According to DD-RSH-CAM, N on C's site in Be2C [Fm-3m] has an E(0/1+) - E_VBM of 2.05 eV and an E_CBM - E(0/1+) of 0.02 eV.
At the DD-RSH-CAM level, Cr on Ga's site in GaTeCl [Pnnm] shows an E(1-/0) - E_VBM of 1.32 eV, an E_CBM - E(1-/0) of 2.28 eV and an E(3-/1-) - E_VBM of 3.45 eV.
According to DD-RSH-CAM, a vacancy on the oxygen sublattice (V_O) in monoclinic K₄Na₂Si₆O₁₅ [C2/c] (8f (0.14, 0.11, 0.62)) (remark: further charges may be stable) has an E(0/2+) - E_VBM of 5.38 eV and an E_CBM - E(0/2+) of 3.65 eV.
According to r2SCAN+rVV10 with HSE06 band edges, a vacancy on the oxygen sublattice (V_O) in triclinic C₄H₈Li₂O₈ [P1̄] (lattice site 2i, frac. coords [0.47, 0.02, 0.72]) (remark: further charges may be stable) has an E(1+/2+) - E_VBM of 0.40 eV, an E_CBM - E(1+/2+) of 6.05 eV, an E(0/1+) - E_VBM of 0.80 eV and an E_CBM - E(0/1+) of 5.65 eV.
At the r²SCAN level, a gallium–magnesium defect pair (Ga_Al–Mg_Al) in aluminum nitride shows an E(1-/0) - E_VBM of 0.34 eV.
At the HSE06 level, tungsten replacing zirconium (W_Zr) in polar orthorhombic zirconia (remark: further charges may be stable) shows an E(3-/1-) - E_VBM of 4.95 eV, an E_CBM - E(3-/1-) of 0.55 eV, an E(4-/3-) - E_VBM of 5.30 eV and an E_CBM - E(4-/3-) of 0.20 eV.
According to r2SCAN+rVV10 with HSE06 band edges, nitrogen replacing tellurium (N_Te) in monoclinic Cu₂ZrTe₃ [C2/m] (lattice site 4i, frac. coords [0.08, 0, 0.82]) has an E(1-/0) - E_VBM of 0.02 eV and an E_CBM - E(1-/0) of 0.28 eV.
According to DD-RSH-CAM, strontium replacing silver (Sr_Ag) in tetragonal AgCuHgSiSe₄ [I4̄] (remark: further charges may be stable) has an E(0/1+) - E_VBM of 1.12 eV and an E_CBM - E(0/1+) of 0.00 eV.
According to r2SCAN+rVV10 with HSE06 band edges, a vacancy on the carbon sublattice (V_C) in triclinic C₉H₁₀N₄S₂ [P1̄] (lattice site 2i, frac. coords [0.09, 0.72, 0.44]) has an E(1-/0) - E_VBM of 2.77 eV and an E_CBM - E(1-/0) of 1.43 eV.
At the r2SCAN with HSE06 band edges level, antimony replacing germanium (Sb_Ge) in tetragonal ZnGa₂GeN₄ [I4̄2m] shows an E(0/1+) - E_VBM of 2.96 eV and an E_CBM - E(0/1+) of 0.03 eV.
At the r2SCAN with HSE06 band edges level, Be on B's site in Zn4B6O13 [I-43m] (remark: further charges may be stable) shows an E(1-/0) - E_VBM of 1.74 eV and an E_CBM - E(1-/0) of 3.74 eV.
According to r2SCAN with HSE06 band edges, interstitial hydrogen (Hᵢ) in orthorhombic strontium hexafluorozirconate [Cmme] has an E(1-/1+) - E_VBM of 6.17 eV and an E_CBM - E(1-/1+) of 2.55 eV.
According to r2SCAN with HSE06 band edges, the calcium self-interstitial (Caᵢ) in monoclinic calcium acid pyrophosphate [C2/c] (remark: further charges may be stable) has an E(0/2+) - E_VBM of 4.85 eV and an E_CBM - E(0/2+) of 2.85 eV.
At the HSE06 level, tin on the zinc site (Sn_Zn) in tetragonal Zn₂SnSe₄ [I4̄] (Wyckoff 2c, x = 0, y = 0.5, z = 0.25) (remark: further charges may be stable) shows an E(1+/2+) - E_VBM of 1.21 eV, an E_CBM - E(1+/2+) of 0.56 eV, an E(0/1+) - E_VBM of 1.30 eV and an E_CBM - E(0/1+) of 0.47 eV.
At the HSE06 level, S on O's site in α-MoO3 [Pnma] (site 4c at 0.23 0.25 0.03) (remark: further charges may be stable) shows an E(3+/4+) - E_VBM of 1.81 eV, an E_CBM - E(3+/4+) of 1.73 eV, an E(0/3+) - E_VBM of 2.25 eV and an E_CBM - E(0/3+) of 1.30 eV.
At the PBE0 level, a sulfur–titanium defect pair (S_O–Ti_Hf) in monoclinic hafnium oxide (remark: S_O–Ti_Hf(+6) may not be converged; the host may rearrange around S_O–Ti_Hf(+6)) shows an E(4+/6+) - E_VBM of 1.18 eV.
According to HSE06, magnesium replacing antimony (Mg_Sb) in triclinic Sb₂S₆O₂₁ [P1̄] (lattice site 2i, frac. coords [0.24, 0.08, 0.74]) (remark: further charges may be stable) has an E(1-/0) - E_VBM of 0.83 eV and an E_CBM - E(1-/0) of 5.15 eV.
According to r²SCAN, a lanthanum–yttrium defect pair (La_Hf–Y_Hf) in HZO [Pc] (ordered mixed crystal) (remark: the host may rearrange around La_Hf–Y_Hf(+2); the host may rearrange around La_Hf–Y_Hf(+1)) has an E(1+/2+) - E_VBM of -0.22 eV.
According to r2SCAN with HSE06 band edges, lithium replacing mercury (Li_Hg) in tetragonal Na₂HgO₂ [I4/mmm] (remark: further charges may be stable) has an E(1-/0) - E_VBM of 1.80 eV and an E_CBM - E(1-/0) of 1.16 eV.
At the DD-RSH-CAM level, interstitial La in La2W2O9 [P-1] shows an E(2+/3+) - E_VBM of 3.92 eV and an E_CBM - E(2+/3+) of 1.68 eV.
At the r2SCAN with HSE06 band edges level, interstitial S in Sr(SCN)2 [C2/c] shows an E(1+/2+) - E_VBM of 0.36 eV, an E_CBM - E(1+/2+) of 4.65 eV, an E(0/1+) - E_VBM of 0.60 eV, an E_CBM - E(0/1+) of 4.40 eV, an E(1-/0) - E_VBM of 3.24 eV and an E_CBM - E(1-/0) of 1.77 eV.
At the r2SCAN with HSE06 band edges level, a vacancy on the calcium sublattice (V_Ca) in orthorhombic perovskite calcium zirconium sulfide (remark: further charges may be stable) shows an E(2+/4+) - E_VBM of 0.20 eV and an E_CBM - E(2+/4+) of 1.82 eV.
According to DD-RSH-CAM, the tantalum self-interstitial (Taᵢ) in orthorhombic magnesium tantalate [Pbcn] has an E(1+/2+) - E_VBM of 5.46 eV, an E_CBM - E(1+/2+) of 1.67 eV, an E(0/1+) - E_VBM of 5.69 eV, an E_CBM - E(0/1+) of 1.44 eV, an E(1-/0) - E_VBM of 5.72 eV and an E_CBM - E(1-/0) of 1.42 eV.
At the r2SCAN+rVV10 with HSE06 band edges level, a vacancy on the oxygen sublattice (v_O) in α-vanadium pentoxide [Pmmn] (4e Wyckoff site, (x, y, z) = (0.25, 0.1, 0.49)) (remark: further charges may be stable) shows an E(1+/2+) - E_VBM of 2.41 eV and an E_CBM - E(1+/2+) of 0.85 eV.